Computed values

We ran r²SCAN+rVV10 on rhombohedral IrNiSrBa (R3m, no. 160) and found that its d ln μ/d ln V of the magnetic moment μ is -4.93 and its incompressibility K is 20.4 GPa. We ran r²SCAN+rVV10 on NiO(100)/Ge(100) and found that its work per unit area to separate the interface into two free surfaces is 1.11 J m-2, its closest atomic contact across the interface is 2.40 Å and its interface dipole is -0.18 eV. We ran DFT-r2SCAN on rhombohedral Sn4RhS8 (R-3m, no. 166) and found that its rhodium site moment is 0.35 μ_B. We ran DFT-r2SCAN on cubic Zr4MnS8 (F-43m, no. 216) and found that its V/N is 22.5 Å³ per atom. When the (312) V-phase Ni4Ti4Si7 surface (spin polarisation off) is calculated with DFT-r2SCAN, the work function φ is 4.47 eV. We ran DFT-r2SCAN on tetragonal Rh5TiSc2Si2 (P4/mbm, no. 127) and found that its shortest Rh–Si distance is 2.38 Å, its shortest Sc–Si distance is 2.67 Å and its shortest Ti–Rh distance is 2.69 Å. When cubic PtMo3N (Pm-3m, no. 221) is calculated with DFT-r2SCAN, the bulk elastic modulus is 302 GPa. When trigonal Au2Hf5B8 (P-3m1, no. 164) is calculated with PBEsol, for its lowest face, the surface energy γ is 1.04 J m-2 and the work function is 4.08 eV. When monoclinic InTl3Rb2Cl6 (C2/m, no. 12) is calculated with r²SCAN+rVV10, the energy above the hull (EAH) is 56 meV atom⁻¹, the E_coh is 3.10 eV/atom, the crystal density is 4.66 g cm⁻³ and the formation energy E_f calculated with spin–orbit coupling (SOC) is -1.451 eV/atom. We ran r²SCAN+rVV10 on monoclinic C2H3CuN4S (P21/c, no. 14) and found that its bandgap pressure coefficient α_P is -18.3 meV/GPa, its computed slope of E_g versus the natural logarithm of volume is 0.46 eV, its computed dE_g^dir/d ln V is 0.63 eV and its incompressibility K is 25.2 GPa. We ran r²SCAN+rVV10 with HSE06 band edges on a strontium-on-silver substitution (Sr_Ag) in tetragonal In3AgP2Te2 (P-4m2, no. 115) and found that its (0/+) thermodynamic transition level above the valence band edge is 0.72 eV and its (0/+) thermodynamic transition level below the conduction band edge is 0.01 eV. Experimentally, CuAlS2 (I-42d) at ambient pressure has a band gap of 3.45 eV. We ran GLLB-SC on chalcopyrite CuAlS2 (I-42d) (at 2 GPa) and found that its computed band gap is 3.79 eV. We ran DFT-r2SCAN on cubic BiRb2Cs (Fm-3m, no. 225) (remark: without LO-TO splitting) and found that its highest phonon wavenumber at q = 0 (without LO–TO splitting) is 72 cm^-1. We ran DFT-r2SCAN on orthorhombic AgRa2F8 (Immm, no. 71) and found that its E(VB) − E(VB−1) in the spin channel of the valence-band maximum is 0.12 eV. When Sc on Zr's site next to interstitial H in monoclinic ZrO2 (P21/c) is calculated with DFT-r2SCAN, the (2-/0) thermodynamic transition level above the valence band edge is 3.51 eV. We ran DFT-r2SCAN on hexagonal HoNa3Si2O7 (P63/m, no. 176) and found that its number of electrons in occupied 5d states per Ho atom is 1.2, its DOS-weighted average of E − E_VBM over occupied Ho 5d states is -2.52 eV, its number of electrons in occupied 3p states per Si atom is 0.9, its DOS-weighted average of E − E_VBM over occupied Si 3p states is -3.48 eV, its number of electrons in occupied 2p states per O atom is 5.2 and its DOS-weighted average of E − E_VBM over occupied O 2p states is -1.91 eV.